Simulation summary

PBE+D3(BJ) predicts that rhombohedral GaInSSe (space group R3m) has a cell volume V (hexagonal axes) of 303.2 Å³ and a number of atoms in the cell of 12.
PET-OMat-S (machine-learned potential) predicts that tetragonal RuNb5 (space group P4/mmm) has a unit cell volume of 105.2 Å³ and a number of formula units Z of 1.
PBEsol+D3(BJ) predicts that tetragonal LaBaS2F (space group P4/nmm) has a conventional cell volume (10 atoms) of 245.0 Å³.
PBEsol predicts that cubic SnSi3Ge4 (space group P-43m) has a unit cell volume (8 atoms) of 182.9 Å³.
MACE-MPA-0 (machine-learned potential) gives monoclinic Nb2ZrCN2 (space group C2/m) a volume of the conventional unit cell (12 atoms) of 138.3 Å³ and a volume per atom of 11.52 Å³.
r²SCAN gives monoclinic AlCoCe (space group C2/m) a conventional cell volume of 221.0 Å³ and a number of atoms in the cell of 12.
r2SCAN+rVV10 gives KNa2Au3Bi2 (space group R-3m) a conventional cell volume (hexagonal axes) of 637.9 Å³, a number of atoms in the cell of 24 and a volume per atom of 26.58 Å³.
r²SCAN predicts that Tl2Ti2O5 (space group C2/m) has a unit-cell volume (Z = 2) of 291.6 Å³.
PBEsol gives orthorhombic Ti3HfSi4 (space group Pmmm) a unit-cell volume of 119.0 Å³ and a number of formula units Z of 1.
r²SCAN gives rock-salt rubidium bromide (space group Fm-3m) a volume of the conventional unit cell (Z = 4) of 334.3 Å³.
HSE06 predicts that monoclinic AlY2N3 (space group C2/m) has a cell volume of 304.6 Å³ and a number of formula units Z of 4.
PBEsol gives Cd8S6TeSe (space group Pm) a unit-cell volume (16 atoms) of 417.0 Å³ and a volume per atom of 26.06 Å³.